Calculated properties

## CaCuBi (P63/mmc)
PET-OMat-S (machine-learned potential) results
ΔEf: -0.45 eV per atom

## BaPdInSn2 (I4mm)
r²SCAN+SOC results
remark: doubtful: it includes the strain energy of another functional's geometry
ΔEf: -0.67 eV per atom